First-principles data

We ran PBEsol on Hf2Co2Pt (P4/mbm) and found that its volume of the conventional unit cell is 150.2 Å³, its number of atoms in the cell is 10 and its volume per atom is 15.02 Å³.

We ran HSE06 on Ni₂B (dinickel boride) (No. 140) and found that its volume of the conventional unit cell is 102.1 Å³, its number of formula units Z is 4 and its volume per atom is 8.505 Å³.

We ran LDA on LiCO3 (R-3c) and found that its volume of the conventional unit cell (hexagonal axes) is 268.3 Å³, its number of atoms in the cell is 30 and its volume per atom is 8.944 Å³.

We ran PBEsol on CdMnTe₂ (No. 160) (remark: not the ground state) and found that its volume of the conventional unit cell (hexagonal axes) is 389.1 Å³ and its number of atoms in the cell is 12.